r2SCAN gives LaFe2Al8 [Pbam] an energy above hull of 0.0 meV/atom, a cohesive energy of 4.17 eV/atom, a states at Fermi level of 0.25 per eV per atom, an unenhanced Sommerfeld coefficient of 6.6 mJ/(mol K²) and a density of 4.24 g/cm³.
r2SCAN predicts that Cu2ZnSnSe3S [P1, no. 1] has an isochoric heat capacity (50 K) of 70.4 J/(mol K), an isochoric heat capacity (100 K) of 132.8 J/(mol K), an isochoric heat capacity (200 K) of 176.8 J/(mol K), an isochoric heat capacity (298 K) of 188.8 J/(mol K), an isochoric heat capacity (600 K) of 196.8 J/(mol K) and an isochoric heat capacity (1000 K) of 198.4 J/(mol K).
r2SCAN gives BaIr2Zn2 [I4/mmm, no. 139] an energy above hull of 98 meV/atom, a cohesive energy of 4.11 eV/atom, a states at Fermi level of 0.20 per eV per atom, an unenhanced Sommerfeld coefficient of 2.30 mJ/(mol K²), a density of 10.78 g/cm³ and a formation energy with spin-orbit coupling of -0.246 eV/atom.
r²SCAN+rVV10 gives RbEuGeS4 [P21, no. 4] an energy above hull of 15 meV/atom, a cohesive energy of 4.13 eV/atom, a states at Fermi level of 0.30 per eV per atom, an unenhanced Sommerfeld coefficient of 4.97 mJ/(mol K²) and a density of 3.89 g/cm³. When RbEuGeS4 (monoclinic) is measured, the density is 3.943 g/cm³ (X-ray diffraction).
r2SCAN predicts that UPdSb [P63/mmc, no. 194] has an energy above hull of 29 meV/atom, a cohesive energy of 4.78 eV/atom, a states at Fermi level of 0.40 per eV per atom, an unenhanced Sommerfeld coefficient of 2.85 mJ/(mol K²), a density of 10.87 g/cm³ and a formation energy with spin-orbit coupling of -0.714 eV/atom. Experiment gives it a Sommerfeld coefficient of 62.1 mJ/(mol K²) (CaIn2 type, low-temperature C/T, lowest T or extrapolated to 0 K).
r2SCAN predicts that BaAs2Bi [C2/m, no. 12] has a lowest optical phonon at the zone centre (negative if imaginary) of 15.36 cm⁻¹, a mean linear thermal expansion coefficient at 300 K of 17.03 10⁻⁶/K, a mean Grüneisen parameter at 300 K of 1.294, a heat capacity at constant pressure at 300 K of 99.08 J/(mol K) and an entropy at 298.15 K of 189.24 J/(mol K).
r²SCAN+rVV10 predicts that SrZn3Sb3 [P63/m, no. 176] has an energy above hull of 104 meV/atom, a cohesive energy of 2.53 eV/atom, a states at Fermi level of 0.35 per eV per atom, an unenhanced Sommerfeld coefficient of 5.81 mJ/(mol K²), a density of 5.17 g/cm³ and a formation energy with spin-orbit coupling of -0.340 eV/atom.
r2SCAN gives amorphous Co65B15Hf14Cr6 (remark: a learned potential made the glass) a vibrational entropy at 300 K of 3.43 k_B per atom and a zero-point energy of 42.5 meV/atom.
PBEsol+DMFT gives TaNi [P4/mmm] (on the lattice of TaPt) an electronic heat capacity coefficient γ of 6.000 mJ/(mol K²).
r2SCAN predicts that Ag2Sc2ZrS6 [P-31m, no. 162] has an isochoric heat capacity (50 K) of 74 J/(mol K), an isochoric heat capacity (100 K) of 153 J/(mol K), an isochoric heat capacity (200 K) of 229 J/(mol K), an isochoric heat capacity (298 K) of 252 J/(mol K), an isochoric heat capacity (600 K) of 268 J/(mol K) and an isochoric heat capacity (1000 K) of 272 J/(mol K).
r2SCAN gives Li2NpZr2S6 [C2/m, no. 12] an energy above hull of 58 meV/atom, a cohesive energy of 5.14 eV/atom, a states at Fermi level of 0.34 per eV per atom, an unenhanced Sommerfeld coefficient of 8.7 mJ/(mol K²), a density of 4.55 g/cm³ and a formation energy with spin-orbit coupling of -1.800 eV/atom.
r²SCAN+rVV10 gives Ag5Br4F2 [C2/m, no. 12] an energy above hull of 74 meV/atom, a cohesive energy of 2.75 eV/atom, a states at Fermi level of 0.46 per eV per atom, an unenhanced Sommerfeld coefficient of 11.9 mJ/(mol K²) and a density of 5.95 g/cm³.
r2SCAN predicts that Ni7Si8 [P2/m, no. 10] has an energy above hull of 50 meV/atom, a cohesive energy of 5.06 eV/atom, a states at Fermi level of 0.31 per eV per atom, an unenhanced Sommerfeld coefficient of 10.8 mJ/(mol K²) and a density of 5.76 g/cm³.
r2SCAN predicts that La3Sc2S7 [Cm, no. 8] has an energy above hull of 17 meV/atom, a cohesive energy of 5.77 eV/atom, a states at Fermi level of 0.14 per eV per atom, an unenhanced Sommerfeld coefficient of 3.8 mJ/(mol K²) and a density of 4.32 g/cm³.
r2SCAN predicts that RhPtGe [F-43m, no. 216] has an energy above hull of 0.0 meV/atom, a cohesive energy of 5.51 eV/atom, a states at Fermi level of 0.35 per eV per atom, an unenhanced Sommerfeld coefficient of 2.46 mJ/(mol K²), a density of 12.93 g/cm³ and a formation energy with spin-orbit coupling of -0.484 eV/atom.
r²SCAN+rVV10 predicts that K3Ca2UTe6 [C2/m, no. 12] has an isochoric heat capacity (50 K) of 150 J/(mol K), an isochoric heat capacity (100 K) of 242 J/(mol K), an isochoric heat capacity (200 K) of 283 J/(mol K), an isochoric heat capacity (298 K) of 292 J/(mol K), an isochoric heat capacity (600 K) of 298 J/(mol K) and an isochoric heat capacity (1000 K) of 299 J/(mol K).
r2SCAN predicts that YBiMg2O6 [R3] has an isochoric heat capacity (50 K) of 22 J/(mol K), an isochoric heat capacity (100 K) of 69 J/(mol K), an isochoric heat capacity (200 K) of 152 J/(mol K), an isochoric heat capacity (298 K) of 194 J/(mol K), an isochoric heat capacity (600 K) of 233 J/(mol K) and an isochoric heat capacity (1000 K) of 243 J/(mol K).
r²SCAN+rVV10, harmonic, at constant volume predicts that Bi3SbSe6 [P21/m, no. 11] has a harmonic heat capacity at 298 K by r2SCAN of 243 J/(mol K).
r2SCAN predicts that Mg6In5Ge [P2/m, no. 10] has an energy above hull of 72 meV/atom, a cohesive energy of 2.29 eV/atom, a states at Fermi level of 0.35 per eV per atom, an unenhanced Sommerfeld coefficient of 9.8 mJ/(mol K²) and a density of 4.97 g/cm³.
r2SCAN gives Cu2HgSiTeS3 [Cm, no. 8] a vibrational entropy (50 K) of 48.0 J/(mol K), a vibrational entropy (100 K) of 111.2 J/(mol K), a vibrational entropy (200 K) of 210.4 J/(mol K), a vibrational entropy (298 K) of 280.0 J/(mol K), a vibrational entropy (600 K) of 412.8 J/(mol K) and a vibrational entropy (1000 K) of 512.8 J/(mol K).
PBEsol+DMFT predicts that a (100) slab of Zr2PdH2 [I4/mmm, no. 139] (4.7 Å thick film) has an electronic heat capacity coefficient γ of 10.290 mJ/(mol K²).
r2SCAN predicts that MgPd2In6 [C2/m] has an energy above hull of 25 meV/atom, a cohesive energy of 3.05 eV/atom, a states at Fermi level of 0.39 per eV per atom, an unenhanced Sommerfeld coefficient of 8.19 mJ/(mol K²) and a density of 7.73 g/cm³.
r2SCAN predicts that Ca2Zn3In [Cm, no. 8] has an energy above hull of 7 meV/atom, a cohesive energy of 2.22 eV/atom, a states at Fermi level of 0.42 per eV per atom, an unenhanced Sommerfeld coefficient of 5.88 mJ/(mol K²) and a density of 4.86 g/cm³.
r2SCAN predicts that Hf3S [Cmcm, no. 63] has an energy above hull of 95 meV/atom, a cohesive energy of 6.29 eV/atom, a states at Fermi level of 0.60 per eV per atom, an unenhanced Sommerfeld coefficient of 5.68 mJ/(mol K²), a density of 12.51 g/cm³ and a formation energy with spin-orbit coupling of -0.783 eV/atom.
r2SCAN gives Ti2BC [Cmcm, no. 63] an energy above hull of 34 meV/atom, a cohesive energy of 6.74 eV/atom, a states at Fermi level of 0.36 per eV per atom, an unenhanced Sommerfeld coefficient of 3.36 mJ/(mol K²) and a density of 4.68 g/cm³.
r2SCAN predicts that L12 Ni3Pd [Pm-3m, no. 221] has an energy above hull of 44 meV/atom, a cohesive energy of 4.48 eV/atom, a states at Fermi level of 1.24 per eV per atom, an unenhanced Sommerfeld coefficient of 11.68 mJ/(mol K²) and a density of 9.99 g/cm³.
r2SCAN gives LaMg14Al [Amm2, no. 38] an energy above hull of 81 meV/atom, a cohesive energy of 1.96 eV/atom, a states at Fermi level of 0.40 per eV per atom, an unenhanced Sommerfeld coefficient of 15.0 mJ/(mol K²) and a density of 2.23 g/cm³.
r²SCAN+rVV10, harmonic gives SrBC2 [P21/c, no. 14] a ratio of the lowest phonon gap's upper edge to its lower (1 if there is no gap) by r2SCAN of 1.04, a zero-point energy by r2SCAN of 96.7 meV per atom and a vibrational entropy at 298 K by r2SCAN of 72.4 J/(mol K).
r2SCAN predicts that Ti2VSb [Ama2, no. 40] has an energy above hull of 47 meV/atom, a cohesive energy of 4.51 eV/atom, a states at Fermi level of 1.02 per eV per atom, an unenhanced Sommerfeld coefficient of 9.64 mJ/(mol K²), a density of 6.58 g/cm³ and a formation energy with spin-orbit coupling of -0.365 eV/atom.
r2SCAN predicts that V2IrC [P63/mmc, no. 194] has an energy above hull of 10 meV/atom, a cohesive energy of 6.64 eV/atom, a states at Fermi level of 0.62 per eV per atom, an unenhanced Sommerfeld coefficient of 5.84 mJ/(mol K²), a density of 11.16 g/cm³ and a formation energy with spin-orbit coupling of -0.623 eV/atom.
r²SCAN+rVV10 predicts that PtTeSe4 [C2/m, no. 12] has an energy above hull of 70 meV/atom, a cohesive energy of 3.40 eV/atom, a states at Fermi level of 0.09 per eV per atom, an unenhanced Sommerfeld coefficient of 1.32 mJ/(mol K²), a density of 7.14 g/cm³ and a formation energy with spin-orbit coupling of -0.149 eV/atom.
PBEsol+DMFT gives Co2Pd4Ni3 [C2/m, no. 12] an electronic heat capacity coefficient γ of 235.62 mJ/(mol K²).